DFT results

compound; space group; method; theoretical band gap (including any spin-orbit correction) minus the self-trapped hole level depth [eV]
K2(NO2)(NO3); P1, no. 1; derived from HSE06, and from the study of self-trapping (r²SCAN, with the carrier's self-interaction removed), with any spin-orbit correction; 1.55
V2O4(SeO3); P212121, no. 19; derived from HSE06, and from the study of self-trapping (r²SCAN, with the carrier's self-interaction removed), with any spin-orbit correction; 1.56
K4SiSeS3; P-43n, no. 218; derived from HSE06, and from the study of self-trapping (r²SCAN+rVV10, with the carrier's self-interaction removed), with any spin-orbit correction; 2.70
Na3GaSiO5; Pna21, no. 33; derived from HSE06, and from the study of self-trapping (r²SCAN, with the carrier's self-interaction removed), with any spin-orbit correction; 2.64